Within DFT-r2SCAN, TaNi2B4 in No. 71 (at 4.5 GPa) is found to have a longest B bond length in the first coordination shell of 1.832 angstrom and a relative volume change of -1.535 %.
Within DFT-r2SCAN, AlB4N5 in No. 44 is found to have a longest B bond length in the first coordination shell of 1.626 angstrom.